InNHCl (space group Pm) was studied in HSE06+D3, where its magnetic moment equals 0.00 μB/formula unit.
FeCuAsI (space group P21/c) was studied in r²SCAN+rVV10, where its magnetic moment equals 0.00 μB/formula unit.
Ni5As4Te2 (space group P-3m1) was studied in DFT-r2SCAN, where its magnetic moment equals 0.00 μB/formula unit.
LiScNiSi (space group F-43m) was studied in DFT-r2SCAN, where its magnetic moment equals 0.00 μB/formula unit.
Within DFT-r2SCAN, GaRhSiO5 (space group Pnnm) is found to have a magnetic moment of 0.00 μB/formula unit.
Within rev-vdW-DF2, AcHCl2 (space group P63/mmc) is found to have a magnetic moment of 0.00 μB/formula unit.
NaDyS2 (space group R-3m) was studied in DFT-r2SCAN (remark: other calculations of this phase find no net moment), where its magnetic moment equals 5.0 μB/formula unit.
Ca3Lu2P4 (space group C2/m) was studied in r²SCAN+rVV10, where its magnetic moment equals 0.00 μB/formula unit.
Within DFT-PBE, La2Lu3P4 (space group R-3m) is found to have a magnetic moment of 0.00 μB/formula unit.
Within DFT-r2SCAN, TaMo2Cr (space group P4mm) is found to have a magnetic moment of 0.00 μB/formula unit.
Within DFT-r2SCAN, Co3Rh5 (space group P63/mmc) (remark: the magnetic order is undecided) is found to have a magnetic moment of 6.62 μB/formula unit.
Within PBEsol+SOC, Eu2H3F (space group P-3m1) (remark: another spin order may be lower) is found to have a magnetic moment of 13.92 μB/formula unit.
Rb2AgRuF6 (space group Fm-3m) was studied in revTPSS (remark: another spin order may be lower), where its magnetic moment equals 1.0 μB/formula unit.
Li2BeO2 (space group Pna21) was studied in DFT-r2SCAN, where its magnetic moment equals 0.00 μB/formula unit.
Within DFT-PBEsol, MnFeIr6 (space group P4/mmm) is found to have a magnetic moment of 4.04 μB/formula unit.
TiFe2Ga (space group Fm-3m) was studied in DFT-r2SCAN (remark: doubtful), where its magnetic moment equals 3.70 μB/formula unit.
Within r²SCAN+D4, Cd2SF2 (space group Cc) is found to have a magnetic moment of 0.00 μB/formula unit.
In2W2O5 (space group P21) was studied in DFT-r2SCAN, where its magnetic moment equals 0.00 μB/formula unit.
BiTaO4 (space group Cmc21) was studied in DFT-r2SCAN, where its magnetic moment equals 0.00 μB/formula unit.
Within DFT-r2SCAN, Ti6Ga2C (space group Fm-3m) is found to have a magnetic moment of 2.89 μB/formula unit.
Within r²SCAN+rVV10, Ca2MgSn2S5 (space group R-3m) is found to have a magnetic moment of 0.00 μB/formula unit.
Sr2CuPdCl8 (space group Fmmm) was studied in DFT-r2SCAN (remark: not the ground state; doubtful: two programs disagree under PBEsol), where its magnetic moment equals 1.00 μB/formula unit.
ScRe2O6 (space group P21/c) was studied in DFT-r2SCAN, where its magnetic moment equals 0.00 μB/formula unit.
Mn2AlCoC4 (space group C2) was studied in DFT-HSE06 (remark: another spin order may be lower), where its magnetic moment equals 6.0 μB/formula unit.